Simulation summary

When a neutral H interstitial in Pb4S3Te [Cm] (32-atom cell) is calculated with rVV10, the theoretical gap between filled and empty levels is 0.000 eV.
When a substitutional Se impurity at the P site (site 1 of 2) in monoclinic Ga4PAsSb2 [Cm, No. 8] (1/4 substitution) is calculated with PBEsol (remark: doubtful: it relaxed to a cell whose proportions differ from the given one's by over 8%), the theoretical gap between filled and empty levels is 0.000 eV.